DFT results

ZnMoN2 (P63/mmc) was studied in PBEsol, where its unit cell volume equals 77.16 Å³ and its number of atoms in the cell equals 8.
Sr2CrSbO6 (C2/m) was studied in PBEsol, where its unit cell volume (Z = 2) equals 242.4 Å³ and its volume per atom equals 12.12 Å³.
Ba2Zn4AlGaIn2 (Amm2) was studied in HSE06, where its volume of the unit cell equals 489.5 Å³ and its number of formula units Z equals 2.
CdZn3Te4 (R3m) was studied in r²SCAN, where its unit-cell volume (hexagonal axes) equals 724.0 Å³, its number of formula units Z equals 3 and its volume per atom equals 30.17 Å³.
PdCu7 (Pmm2) was studied in EAM (force field), where its unit cell volume (8 atoms) equals 99.18 Å³.
mitrofanovite Pt3Te4 was studied in r2SCAN+D4, where its unit-cell volume (hexagonal axes, Z = 3) equals 499.8 Å³ and its volume per atom equals 23.80 Å³.
Within PBEsol, HfMo2WN2 (P4mm) is found to have a cell volume of 73.60 Å³, a number of formula units Z of 1 and a volume per atom of 12.27 Å³.
NaLaZr2O6 (I-42m) was studied in PBE, where its unit cell volume equals 276.0 Å³ and its number of formula units Z equals 2.